DFT results

Crystal, Symmetry, System, observed, Functional, Remark, Result
Y3Pd8Zn, R3m, -, -, r²SCAN, -, interband ε2 (3 eV) 11; interband ε2 (5 eV) 6.9
Mg2IBr3, P-3m1, -, -, r²SCAN+rVV10, -, field gradient Vzz (I) 1.88 ×10²¹ V/m²; field gradient's asymmetry (I) 0.00; quadrupole coupling size (I) 31.2 MHz; highest NQR line (I) 9.36 MHz; field gradient Vzz (Br) -4.65 ×10²¹ V/m²; field gradient's asymmetry (Br) 0.59
ordered Mg0.25Cd0.75Te, "I-42m, no. 121", -, -, HSE06, -, calculated band gap 2.0 eV
Au2 In2 Y1, "Pmmn, no. 59", -, -, r²SCAN, -, permittivity at 633 nm (ε1) -7.3; permittivity at 633 nm (ε2) 29
Cu2 Y3 Zn1, "P-3m1, no. 164", -, -, r²SCAN, -, shear modulus 36.6 GPa; Young's modulus 93.8 GPa; Poisson ratio 0.28; density 5.95 g/cm³; hydrostatic bulk modulus 71.4 GPa; universal anisotropy index 0.04
Pd1 Si2 V2, "P4/mbm, no. 127", "-2.25% (001) biaxial strain, out-of-plane dimension fixed", -, r²SCAN, doubtful, energy relative to the unstrained cell 21.45 meV/atom
C16H15N3O2S, "P-1, no. 2", -, -, r²SCAN+rVV10, -, energy above hull 261 meV/atom; cohesive energy 4.97 eV/atom; density 1.45 g/cm³
C1 Ga1 Mo2, "R3m, no. 160", -, -, r²SCAN, -, bulk modulus 210 GPa
Nb3 O6 Sc1, "P-62m, no. 189", -, -, r²SCAN, -, density 5.81 g/cm³; energy above competing phases 17 meV/atom; cohesive energy 6.97 eV/atom
bcc Au, -, "(110) surface plane, terminated by Au over Au", "Au (fcc, Fm-3m): mean surface energy = 1.4 J/m² (solid surface tension)", r²SCAN, -, surface energy 0.9 J/m²
hexagonal Hf(0001) on top of rhombohedral La4Ti3O12(0001), -, -, -, r²SCAN+rVV10, this method failed a lab check: work of separation, work of separation 2.49 J/m²
amorphous Sn0.66W0.18Ge0.16O2.18, -, -, -, r²SCAN+rVV10, a learned potential made the glass, harmonic heat capacity (500 K) 0.440 J/(g K); harmonic heat capacity (600 K) 0.457 J/(g K)